Crystal & Functional & Remark & Pressure [GPa] \\
\hline
glassy SiB$_{0.754}$ (2.171 g/cm3) & r2SCAN+rVV10 & a learned potential made the glass & -4.5 \\